r2SCAN + SOC run on Sc3FeRu2 in P4/mmm finished: orbital moment of Fe for c-axis magnetisation = 0.048 Bohr magnetons, orbital moment of Ru for c-axis magnetisation = 0.005 Bohr magnetons, orbital magnetic moment of iron with spins along the a axis = 0.064 Bohr magnetons, orbital magnetic moment of ruthenium with spins along the a axis = 0.008 Bohr magnetons
r2SCAN+rVV10 run on As2Cs5Pt in P63/mmc, no. 194 finished: platinum site moment = 0.28 Bohr magnetons, arsenic site moment = 0.11 Bohr magnetons
rev-vdW-DF2 run on SrCaN12 in F222 finished: heat of formation = -0.25 eV/atom
hybrid DFT (HSE06) run on (010)-oriented ZrSi2 contact on (001)-oriented silicon, with boron substituted for silicon at the interface, 1.69×10¹⁴/cm² (remark: the contact is strongly strained; the reference site may not be converged; a lone dopant may differ; an idealized interface; the same calculation in r2SCAN failed its lab check) finished: dopant segregation energy (interface minus Si bulk) = -0.86 eV, E(solute at interface) − E(solute in bulk ZrSi2) = -0.79 eV, transfer energy from bulk Si to bulk ZrSi2 = -0.07 eV